Computed values

r²SCAN predicts that YGa5Al in P4/mmm has a hull distance of 120 meV/atom, an energy of cohesion of 3.35 eV atom⁻¹, a DOS at the Fermi level of 0.35 per eV per atom, a bare Sommerfeld coefficient of 5.74 mJ/(mol K²) and a mass density of 5.74 g cm⁻³.
r²SCAN gives the lanthanum rhodium boride La2RhB10 in Pbam, #55 a hull distance of 0.0 meV/atom, an energy of cohesion of 6.45 eV atom⁻¹, a DOS at the Fermi level of 0.18 per eV per atom, a bare Sommerfeld coefficient of 5.5 mJ/(mol K²) and a mass density of 5.76 g cm⁻³.
r²SCAN gives the Mg-Co-Al compound MgCo3Al2 in P4/mmm, #123 a hull distance of 111 meV/atom, an energy of cohesion of 4.09 eV atom⁻¹, a DOS at the Fermi level of 0.32 per eV per atom, a bare Sommerfeld coefficient of 4.50 mJ/(mol K²) and a mass density of 5.87 g cm⁻³.
r²SCAN gives the Ta-Mo-Co compound Ta6Mo5Co in Immm, #71 a hull distance of 21 meV/atom, an energy of cohesion of 6.90 eV atom⁻¹, a DOS at the Fermi level of 0.54 per eV per atom, a bare Sommerfeld coefficient of 15.4 mJ/(mol K²), a mass density of 13.8 g cm⁻³ and a formation energy per atom including spin-orbit coupling of -0.186 eV atom⁻¹.
r2SCAN+U predicts that MnFeF5·2H2O in Imma, #74 has a vibrational contribution to the entropy at 50 K of 21 J/(mol K), a vibrational contribution to the entropy at 100 K of 70 J/(mol K), a vibrational contribution to the entropy at 200 K of 172 J/(mol K), a vibrational contribution to the entropy at 298 K of 254 J/(mol K), a vibrational contribution to the entropy at 600 K of 425 J/(mol K) and a vibrational contribution to the entropy at 1000 K of 566 J/(mol K).
PBEsol+DMFT predicts that the (10-10) surface of TaFeB in P-62m (15.3 Å film) has a Sommerfeld constant of 6.027 mJ/(mol K²).
PET-OMAD-S (machine-learned potential) gives the strontium calcium telluride Sr2CaTe3 in P-3m1, #164 a lowest zone-centre optic mode frequency (negative when imaginary) of 65.66 cm-1, a mean coefficient of linear thermal expansion at T = 300 K of 15.27 ppm/°C, a linear thermal expansion coefficient perpendicular to the c axis at 300 K of 19.45 ppm/°C, a c-axis coefficient of thermal expansion (CTE) at 300 K of 6.900 ppm/°C, a Gruneisen gamma at 300 K of 1.406 and a C_p at 300 K of 148.98 J/(mol K).
PET-MAD, harmonic, at constant volume, on a structure that the potential relaxed and DFT didn't gives the barium zinc titanium nitride BaZnTi2N4 in P2_13, #198 a MLIP harmonic C_V(298 K) of 152.8 J/(mol K).
r2SCAN+rVV10 predicts that the silver gold sulfide AgAuS2 in C2/m, #12 has a vibrational contribution to the entropy at 50 K of 28.4 J/(mol K), a vibrational contribution to the entropy at 100 K of 61.2 J/(mol K), a vibrational contribution to the entropy at 200 K of 112.0 J/(mol K), a vibrational contribution to the entropy at 298 K of 147.2 J/(mol K), a vibrational contribution to the entropy at 600 K of 213.6 J/(mol K) and a vibrational contribution to the entropy at 1000 K of 264.0 J/(mol K).
r2SCAN+rVV10 predicts that amorphous aluminum yttrium hafnium oxide (Al0.59Y0.29Hf0.12O1.56) (remark: a learned potential made the glass) has a phonon contribution to the entropy at 300 K of 2.00 k_B per atom and a phonon zero-point energy of 78.9 meV/atom.
r²SCAN gives the Ba-Sr-Pd-In compound BaSrPd2In2 in P-3m1, #164 a hull distance of 82 meV/atom, an energy of cohesion of 3.43 eV atom⁻¹, a DOS at the Fermi level of 0.60 per eV per atom, a bare Sommerfeld coefficient of 8.46 mJ/(mol K²) and a mass density of 6.47 g cm⁻³.
PBEsol+DMFT gives Y2CuO4 in I4/mmm (on the lattice of Ce2CuO4) a Sommerfeld constant of 4.123 mJ/(mol K²).
r²SCAN predicts that the manganese indium chromium sulfide MnIn2Cr2S6 in C2/m, #12 has a hull distance of 120 meV/atom, an energy of cohesion of 3.82 eV atom⁻¹, a DOS at the Fermi level of 0.11 per eV per atom, a bare Sommerfeld coefficient of 2.8 mJ/(mol K²) and a mass density of 4.50 g cm⁻³.
PBEsol+DMFT gives CaRhAsF in P4/nmm a Sommerfeld constant of 6.092 mJ/(mol K²).
PET-OMAD-S (machine-learned potential) gives GaVO4 (gallium vanadate) in Cmcm, #63 a mean coefficient of linear thermal expansion at T = 300 K of 10.46 ppm/°C, a Gruneisen gamma at 300 K of 1.118, a C_p at 300 K of 110.16 J/(mol K) and a 298.15 K entropy of 102.84 J/(mol K).
r2SCAN+rVV10 gives the silver manganese telluride AgMnTe2 in P2_1/m, #11 a hull distance of 49 meV/atom, an energy of cohesion of 3.19 eV atom⁻¹, a DOS at the Fermi level of 0.39 per eV per atom, a bare Sommerfeld coefficient of 3.72 mJ/(mol K²), a mass density of 6.67 g cm⁻³ and a formation energy per atom including spin-orbit coupling of -0.274 eV atom⁻¹.
r²SCAN gives the tantalum niobium boride TaNbB in Cmcm, #63 a hull distance of 34 meV/atom, an energy of cohesion of 7.44 eV atom⁻¹, a DOS at the Fermi level of 0.50 per eV per atom, a bare Sommerfeld coefficient of 3.54 mJ/(mol K²), a mass density of 11.52 g cm⁻³ and a formation energy per atom including spin-orbit coupling of -0.579 eV atom⁻¹.
PET-MAD, harmonic, on a structure that the potential relaxed and DFT didn't predicts that GeTaO4 in Fmm2, #42 has a first phononic band gap edge ratio from a machine-learned interatomic potential (upper/lower, 1 when there is no gap) of 1, a MLIP zero-point energy E_ZPE of 70.1 meV/atom and a vibrational entropy at 298 K from a machine-learning potential of 113.4 J/(mol K).
r2SCAN+rVV10 gives a-Se-Ge-As (35 at.% Ge and 17 at.% As, balance Se) (remark: a learned potential made the glass) a phonon contribution to the entropy at 300 K of 4.73 k_B per atom and a phonon zero-point energy of 27.8 meV/atom.
r²SCAN gives CuScSe2 in C2/m a C_v(50 K) of 32.0 J/(mol K), a C_v(100 K) of 67.2 J/(mol K), a C_v(200 K) of 89.2 J/(mol K), a C_v(298 K) of 94.8 J/(mol K), a C_v(600 K) of 98.4 J/(mol K) and a C_v(1000 K) of 99.2 J/(mol K).
r²SCAN gives the cesium silver oxide Cs6Ag2O in P6_3mc, #186 a hull distance of 79 meV/atom, an energy of cohesion of 1.73 eV atom⁻¹, a DOS at the Fermi level of 0.49 per eV per atom, a bare Sommerfeld coefficient of 10.44 mJ/(mol K²) and a mass density of 3.81 g cm⁻³.
r²SCAN gives NiZnAs in F-43m a hull distance of 8 meV/atom, an energy of cohesion of 3.25 eV atom⁻¹, a DOS at the Fermi level of 0.45 per eV per atom, a bare Sommerfeld coefficient of 3.18 mJ/(mol K²) and a mass density of 7.47 g cm⁻³.
r²SCAN predicts that GdPu2H8 in Immm has a hull distance of 7 meV/atom, an energy of cohesion of 3.28 eV atom⁻¹, a DOS at the Fermi level of 0.30 per eV per atom, a bare Sommerfeld coefficient of 7.8 mJ/(mol K²), a mass density of 9.71 g cm⁻³ and a formation energy per atom including spin-orbit coupling of -0.613 eV atom⁻¹.
r²SCAN predicts that Ag2BeSnS4 in I-4 has a C_v(50 K) of 61.6 J/(mol K), a C_v(100 K) of 106.4 J/(mol K), a C_v(200 K) of 156.8 J/(mol K), a C_v(298 K) of 176.8 J/(mol K), a C_v(600 K) of 192.8 J/(mol K) and a C_v(1000 K) of 196.8 J/(mol K).